First-principles data

CaSrTi2O6 (Fm-3m) was studied in MACE-MPA-0 (machine-learned potential), where its unit cell volume (40 atoms) equals 480.6 Å³ and its volume per atom equals 12.01 Å³.
SrCaPb2O6 (P4/mmm) was studied in PBEsol, where its unit cell volume equals 148.9 Å³, its number of formula units Z equals 1 and its volume per atom equals 14.89 Å³.
CaNiGa2 (Cmcm) was studied in r2SCAN, where its unit cell volume (Z = 4) equals 287.5 Å³.
Within PET-OMat-S (machine-learned potential), WRuCoNi (Pmmm) is found to have a unit cell volume (4 atoms) of 50.81 Å³.
LaPt2Al (I41/amd) was studied in r2SCAN, where its unit cell volume (Z = 8) equals 659.8 Å³.
Within r2SCAN, Pt2CuIn (P4/mmm) is found to have a unit cell volume of 61.87 Å³, a number of atoms in the cell of 4 and a volume per atom of 15.47 Å³.
magnesite (MgCO3) (R-3c) was studied in PBE, where its unit cell volume (hexagonal axes) equals 289.2 Å³, its number of formula units Z equals 6 and its volume per atom equals 9.641 Å³.
Within rev-vdW-DF2, Y2MgCBr4 (P-3m1) is found to have a unit cell volume of 197.0 Å³ and a number of atoms in the cell of 8.
GaAl7N4P4 (R3m) was studied in PBEsol, where its unit cell volume (hexagonal axes) equals 720.4 Å³ and its number of atoms in the cell equals 48.
Rb2Pt (Fm-3m) was studied in r2SCAN, where its unit cell volume (Z = 4) equals 487.2 Å³ and its volume per atom equals 40.60 Å³.
Cs2ScGaSe4 (Fddd) was studied in r2SCAN+rVV10, where its unit cell volume equals 2244 Å³ and its number of atoms in the cell equals 64.
Within SevenNet-0 (machine-learned potential), Li2CSe3 (C2/m) is found to have a unit cell volume (24 atoms) of 537.7 Å³.